Computed values

| Crystal | Symmetry | System | Theory | Remark | Result |
|---|---|---|---|---|---|
| SrCdBi2 | I4/mmm | electrons | HSE06+SOC | - | Seebeck coefficient S at T = 900 K and doping concentration 1e+18 cm⁻³ -80 μV K⁻¹; Seebeck coefficient S at T = 900 K and doping concentration 1e+19 cm⁻³ -80 μV K⁻¹; Seebeck coefficient S at T = 900 K and doping concentration 1e+20 cm⁻³ -85 μV K⁻¹; Seebeck coefficient S at T = 900 K and doping concentration 1e+21 cm⁻³ -52 μV K⁻¹ |
| Sc3Cu2CsTe6 | C2/m | electron transport | HSE06+SOC | - | Seebeck coefficient S at T = 900 K and doping concentration 1e+18 cm⁻³ 24 μV K⁻¹; Seebeck coefficient S at T = 900 K and doping concentration 1e+19 cm⁻³ -285 μV K⁻¹; Seebeck coefficient S at T = 900 K and doping concentration 1e+20 cm⁻³ -284 μV K⁻¹; Seebeck coefficient S at T = 900 K and doping concentration 1e+21 cm⁻³ -110 μV K⁻¹ |
| YMoN3 | Ama2 | electrons | r²SCAN+SOC | The undoped crystal's own electrons and holes change the coefficient by 10 μV/K or more up to 10¹⁸ per cm³ at 900 K, and the second set's often at heavier doping and lower temperature too. Those values hang on the gap, and on giving electrons and holes the same relaxation time. r2SCAN usually makes a gap too narrow. HSE06 gives these bands a gap of 1.98 eV | Seebeck coefficient S at T = 900 K and doping concentration 1e+18 cm⁻³ -626 μV K⁻¹; Seebeck coefficient S at T = 900 K and doping concentration 1e+19 cm⁻³ -452 μV K⁻¹; Seebeck coefficient S at T = 900 K and doping concentration 1e+20 cm⁻³ -256 μV K⁻¹; Seebeck coefficient S at T = 900 K and doping concentration 1e+21 cm⁻³ -76 μV K⁻¹ |
| TaAlBa2O6 | Fm-3m | holes in the valence band | HSE06+SOC | - | Seebeck coefficient S at T = 900 K and doping concentration 1e+18 cm⁻³ 857 μV K⁻¹; Seebeck coefficient S at T = 900 K and doping concentration 1e+19 cm⁻³ 658 μV K⁻¹; Seebeck coefficient S at T = 900 K and doping concentration 1e+20 cm⁻³ 460 μV K⁻¹; Seebeck coefficient S at T = 900 K and doping concentration 1e+21 cm⁻³ 263 μV K⁻¹ |
| ULi4O5 | I4/m | electron transport | HSE06+SOC | The electrons are so heavy that they may hop rather than move in bands, which the calculation assumes | Seebeck coefficient S at T = 900 K and doping concentration 1e+18 cm⁻³ -900 μV K⁻¹; Seebeck coefficient S at T = 900 K and doping concentration 1e+19 cm⁻³ -702 μV K⁻¹; Seebeck coefficient S at T = 900 K and doping concentration 1e+20 cm⁻³ -503 μV K⁻¹; Seebeck coefficient S at T = 900 K and doping concentration 1e+21 cm⁻³ -306 μV K⁻¹ |
| SiP2Se6 | R3 | holes in the valence band | HSE06+SOC | - | Seebeck coefficient S at T = 900 K and doping concentration 1e+18 cm⁻³ 820 μV K⁻¹; Seebeck coefficient S at T = 900 K and doping concentration 1e+19 cm⁻³ 622 μV K⁻¹; Seebeck coefficient S at T = 900 K and doping concentration 1e+20 cm⁻³ 424 μV K⁻¹; Seebeck coefficient S at T = 900 K and doping concentration 1e+21 cm⁻³ 228 μV K⁻¹ |
| AgLaBaS3 | Cmcm | electron transport | HSE06+SOC | - | Seebeck coefficient S at T = 900 K and doping concentration 1e+18 cm⁻³ -603 μV K⁻¹; Seebeck coefficient S at T = 900 K and doping concentration 1e+19 cm⁻³ -406 μV K⁻¹; Seebeck coefficient S at T = 900 K and doping concentration 1e+20 cm⁻³ -215 μV K⁻¹; Seebeck coefficient S at T = 900 K and doping concentration 1e+21 cm⁻³ -70 μV K⁻¹ |
| Cu2BaO2 | I41/amd | electron transport | r²SCAN+SOC | - | Seebeck coefficient S at T = 900 K and doping concentration 1e+18 cm⁻³ -524 μV K⁻¹; Seebeck coefficient S at T = 900 K and doping concentration 1e+19 cm⁻³ -328 μV K⁻¹; Seebeck coefficient S at T = 900 K and doping concentration 1e+20 cm⁻³ -149 μV K⁻¹ |
| rock-salt DySb | - | holes in the valence band | r²SCAN+SOC | The undoped crystal's own electrons and holes change the coefficient by 10 μV/K or more up to 10²¹ per cm³ at 300 K, up to 10²¹ at 600 K and up to 10²¹ at 900 K, and the second set's often at heavier doping and lower temperature too. Those values, of which some even have their sign reversed, hang on the overlap, and on giving electrons and holes the same relaxation time. r2SCAN can close a real gap. In the DFT code and without spin-orbit coupling, HSE06 gives these bands no gap | Seebeck coefficient S at T = 900 K and doping concentration 1e+18 cm⁻³ -18 μV K⁻¹; Seebeck coefficient S at T = 900 K and doping concentration 1e+19 cm⁻³ -18 μV K⁻¹; Seebeck coefficient S at T = 900 K and doping concentration 1e+20 cm⁻³ -16 μV K⁻¹; Seebeck coefficient S at T = 900 K and doping concentration 1e+21 cm⁻³ 10 μV K⁻¹ |
| AuRbBr4 | P21/c | holes in the valence band | r²SCAN+SOC | The undoped crystal's own electrons and holes change the coefficient by 10 μV/K or more up to 10¹⁸ per cm³ at 900 K, and the second set's often at heavier doping and lower temperature too. Those values hang on the gap, and on giving electrons and holes the same relaxation time. r2SCAN usually makes a gap too narrow; The holes are so heavy that they may hop rather than move in bands, which the calculation assumes | Seebeck coefficient S at T = 900 K and doping concentration 1e+18 cm⁻³ 820 μV K⁻¹; Seebeck coefficient S at T = 900 K and doping concentration 1e+19 cm⁻³ 643 μV K⁻¹; Seebeck coefficient S at T = 900 K and doping concentration 1e+20 cm⁻³ 444 μV K⁻¹; Seebeck coefficient S at T = 900 K and doping concentration 1e+21 cm⁻³ 246 μV K⁻¹ |
| SnBaF4 | P4/nmm | holes in the valence band | r²SCAN+SOC | - | Seebeck coefficient S at T = 900 K and doping concentration 1e+18 cm⁻³ 820 μV K⁻¹; Seebeck coefficient S at T = 900 K and doping concentration 1e+19 cm⁻³ 621 μV K⁻¹; Seebeck coefficient S at T = 900 K and doping concentration 1e+20 cm⁻³ 423 μV K⁻¹; Seebeck coefficient S at T = 900 K and doping concentration 1e+21 cm⁻³ 223 μV K⁻¹ |
| InAgGeSe4 | I-4 | electron transport | HSE06+SOC | - | Seebeck coefficient S at T = 900 K and doping concentration 1e+18 cm⁻³ -442 μV K⁻¹; Seebeck coefficient S at T = 900 K and doping concentration 1e+19 cm⁻³ -250 μV K⁻¹; Seebeck coefficient S at T = 900 K and doping concentration 1e+20 cm⁻³ -106 μV K⁻¹ |